Computed values

According to RPBE, SrCu2O3 [Cmmm] has a volume of the conventional unit cell (Z = 2) of 173.1 Å³.